Calculated properties

formula & space group & system & method & formation energy with the Fermi level at midgap [eV] \\
\hline
monoclinic SnHgCu$_2$Te$_2$Se$_2$ & #5 & La$_{Hg}$, under the most favorable growth conditions for the defect & r2SCAN+rVV10 with HSE06 band edges & 1.73 \\
triclinic SnZnCu$_2$Se$_3$S & #1 & Mg$_{Cu}$, Wyckoff site 1a, (x, y, z) = (0, 0, 0), atomic chemical potentials minimizing the defect formation energy & r2SCAN with HSE06 band edges & 0.51 \\